Simulation summary

Formula	Symmetry	Functional	Result
Al2 Hf6 Mn1	P-62m	r²SCAN	hafnium 5d occupation number per atom 3.1; DOS-weighted average of E − EF over occupied Hf 5d states -1.62 eV; manganese 3d occupation number per atom 5.8; DOS-weighted average of E − EF over occupied Mn 3d states -2.28 eV; aluminum 3p occupation number per atom 2.4; DOS-weighted average of E − EF over occupied Al 3p states -2.30 eV
Ac1 I1 O1	P4/nmm	r2SCAN+rVV10	mean Bader effective charge QB of Ac 2.19 e; mean Bader effective charge QB of O -1.45 e; mean Bader effective charge QB of I -0.74 e